{"compound": "XA-type CoFe₂Si", "method": "r²SCAN", "shear modulus [GPa]": 111, "Young's modulus [GPa]": 285}
{"compound": "NiPbNa₂O₄", "space_group": "P2/m", "method": "r²SCAN+U", "shear modulus [GPa]": 64, "Young's modulus [GPa]": 158}
{"compound": "MoSr₂O₄", "space_group": "Pbca", "method": "r²SCAN+U", "shear modulus [GPa]": 54.1, "Young's modulus [GPa]": 143, "Poisson ratio": 0.32, "density [g/cm³]": 5.49, "hydrostatic bulk modulus [GPa]": 131, "universal anisotropy index": 1.4}
{"compound": "CuSeO₃ (copper selenite)", "space_group": "P2₁/m", "method": "r²SCAN+rVV10", "shear modulus [GPa]": 15.0, "Young's modulus [GPa]": 38.3, "Poisson ratio": 0.27, "density [g/cm³]": 4.61, "hydrostatic bulk modulus [GPa]": 27.0, "universal anisotropy index": 3.7}
{"compound": "Al₂Ni₉Fe", "space_group": "P-3m1", "method": "r²SCAN", "shear modulus [GPa]": 108, "Young's modulus [GPa]": 275}
{"compound": "NbSb2", "space_group": "C2/m", "method": "r²SCAN", "shear modulus [GPa]": 74, "Young's modulus [GPa]": 180}
{"compound": "PdNi₃Ti₂HfAs₄", "space_group": "Pm", "method": "r²SCAN", "shear modulus [GPa]": 69.3, "Young's modulus [GPa]": 180, "Poisson ratio": 0.30, "density [g/cm³]": 8.39, "hydrostatic bulk modulus [GPa]": 146, "universal anisotropy index": 0.13}
{"compound": "zincblende lithium bromide", "method": "r²SCAN+rVV10", "shear modulus [GPa]": 7, "Young's modulus [GPa]": 19, "measured": "LiBr (NaCl structure, Fm-3m): Young's modulus 37.67 GPa (polycrystal, 298 K, Voigt-Reuss-Hill average of single-crystal constants, from single-crystal elastic constants); LiBr (rock salt, Fm-3m): shear modulus 14.7 GPa (300 K, Hill average of single-crystal elastic constants, ultrasonic pulse)"}
{"compound": "VTl₂Br₂Cl₄", "space_group": "C2/m", "method": "r²SCAN+U+rVV10", "shear modulus [GPa]": 6.1, "Young's modulus [GPa]": 16.7, "Poisson ratio": 0.38, "density [g/cm³]": 5.29, "hydrostatic bulk modulus [GPa]": 22.3, "universal anisotropy index": 5.0}
{"compound": "Na₃K₂P₃O₁₀", "space_group": "C2/c", "method": "r²SCAN", "shear modulus [GPa]": 25.2, "Young's modulus [GPa]": 63.2, "Poisson ratio": 0.25, "density [g/cm³]": 2.62, "hydrostatic bulk modulus [GPa]": 42.2, "universal anisotropy index": 0.69}
{"compound": "WBi₁₄O₂₄", "space_group": "I4/m", "method": "r²SCAN", "shear modulus [GPa]": 31.4, "Young's modulus [GPa]": 78.6, "Poisson ratio": 0.25, "density [g/cm³]": 9.09, "hydrostatic bulk modulus [GPa]": 52.4, "universal anisotropy index": 0.32}
{"compound": "MgAl2Te4", "space_group": "I-4", "method": "r²SCAN+rVV10", "shear modulus [GPa]": 17.1, "Young's modulus [GPa]": 43.6, "Poisson ratio": 0.27, "density [g/cm³]": 4.33, "hydrostatic bulk modulus [GPa]": 31.7, "universal anisotropy index": 1.1}
{"compound": "orthorhombic yttrium indium oxide", "method": "r²SCAN+rVV10", "shear modulus [GPa]": 65, "Young's modulus [GPa]": 173}
{"compound": "SiTe2", "space_group": "P21/c", "method": "r²SCAN+rVV10", "shear modulus [GPa]": 8.0, "Young's modulus [GPa]": 20.5, "Poisson ratio": 0.27, "density [g/cm³]": 4.66, "hydrostatic bulk modulus [GPa]": 14.5, "universal anisotropy index": 6.3, "measured": "SiTe2 (phase not stated): density 4.39 g/cm³"}
{"compound": "Sr2Sc2Ge2O", "space_group": "I4/mmm", "method": "r²SCAN", "shear modulus [GPa]": 48.6, "Young's modulus [GPa]": 115, "Poisson ratio": 0.19, "density [g/cm³]": 4.48, "hydrostatic bulk modulus [GPa]": 58.9, "universal anisotropy index": 0.56}
{"compound": "Pt₃MgLa₂Si₄", "space_group": "P-4m2", "method": "r²SCAN", "shear modulus [GPa]": 64.1, "Young's modulus [GPa]": 165, "Poisson ratio": 0.29, "density [g/cm³]": 8.82, "hydrostatic bulk modulus [GPa]": 130, "universal anisotropy index": 0.20}
{"compound": "Sn₂Mo", "space_group": "P6₂22", "method": "r²SCAN", "shear modulus [GPa]": 76.0, "Young's modulus [GPa]": 190, "Poisson ratio": 0.25, "density [g/cm³]": 8.86, "hydrostatic bulk modulus [GPa]": 126, "universal anisotropy index": 0.01}
{"compound": "BaEuFe2O5", "space_group": "P4/mmm", "method": "r²SCAN+U", "shear modulus [GPa]": 75.6, "Young's modulus [GPa]": 193, "Poisson ratio": 0.27, "density [g/cm³]": 6.75, "hydrostatic bulk modulus [GPa]": 137, "universal anisotropy index": 0.66}
{"compound": "SmMn6Sn6", "space_group": "P6/mmm", "method": "r²SCAN", "shear modulus [GPa]": 47.4, "Young's modulus [GPa]": 114, "Poisson ratio": 0.20, "density [g/cm³]": 7.63, "hydrostatic bulk modulus [GPa]": 61.9, "universal anisotropy index": 0.06}
{"compound": "GaZn₅Ti₄", "space_group": "C2/m", "method": "r²SCAN", "shear modulus [GPa]": 56.9, "Young's modulus [GPa]": 146, "Poisson ratio": 0.28, "density [g/cm³]": 6.43, "hydrostatic bulk modulus [GPa]": 112, "universal anisotropy index": 1.6}
{"compound": "AlZnYGe₂", "space_group": "P3m1", "method": "r²SCAN", "shear modulus [GPa]": 47.4, "Young's modulus [GPa]": 119, "Poisson ratio": 0.25, "density [g/cm³]": 5.30, "hydrostatic bulk modulus [GPa]": 79.3, "universal anisotropy index": 0.41}
{"compound": "WZr₂Hf₂C₅", "space_group": "P6₃/mmc", "method": "r²SCAN", "shear modulus [GPa]": 194, "Young's modulus [GPa]": 469}
{"compound": "InNi₂La₂", "space_group": "P4/mbm", "method": "r²SCAN", "shear modulus [GPa]": 27.1, "Young's modulus [GPa]": 71.7, "Poisson ratio": 0.32, "density [g/cm³]": 7.51, "hydrostatic bulk modulus [GPa]": 66.8, "universal anisotropy index": 0.61}
{"compound": "PtS₄F", "space_group": "P-1", "method": "r²SCAN+rVV10", "shear modulus [GPa]": 15.1, "Young's modulus [GPa]": 37.5, "Poisson ratio": 0.24, "density [g/cm³]": 4.39, "hydrostatic bulk modulus [GPa]": 12.4, "universal anisotropy index": 20}
{"compound": "ZnCdSi₂As₄", "space_group": "I-4", "method": "r²SCAN+rVV10", "shear modulus [GPa]": 41, "Young's modulus [GPa]": 103}
{"compound": "Sn₂NiLa", "space_group": "Cmcm", "method": "r²SCAN", "shear modulus [GPa]": 39.0, "Young's modulus [GPa]": 101, "Poisson ratio": 0.30, "density [g/cm³]": 7.67, "hydrostatic bulk modulus [GPa]": 82.0, "universal anisotropy index": 0.24}
{"compound": "Ti2ZnC", "space_group": "R-3m", "method": "r²SCAN", "shear modulus [GPa]": 46.4, "Young's modulus [GPa]": 125, "Poisson ratio": 0.34, "density [g/cm³]": 5.31, "hydrostatic bulk modulus [GPa]": 130, "universal anisotropy index": 19}
{"compound": "W4O13", "space_group": "P1", "method": "r²SCAN", "shear modulus [GPa]": 39, "Young's modulus [GPa]": 104}
{"compound": "Zr4CoCuAs2", "space_group": "Pm", "method": "r²SCAN", "shear modulus [GPa]": 81.6, "Young's modulus [GPa]": 205, "Poisson ratio": 0.26, "density [g/cm³]": 7.40, "hydrostatic bulk modulus [GPa]": 140, "universal anisotropy index": 0.35}
{"compound": "Ni₂ZnO₄", "space_group": "I4₁/amd", "method": "r²SCAN+U", "shear modulus [GPa]": 69, "Young's modulus [GPa]": 184}
{"compound": "PtBaSi₃", "space_group": "I4mm", "method": "r²SCAN", "shear modulus [GPa]": 58, "Young's modulus [GPa]": 145}
{"compound": "TiAg₂CaF₈", "space_group": "P2/m", "method": "r²SCAN", "shear modulus [GPa]": 12.2, "Young's modulus [GPa]": 31.7, "Poisson ratio": 0.30, "density [g/cm³]": 4.17, "hydrostatic bulk modulus [GPa]": 18.8, "universal anisotropy index": 3.8}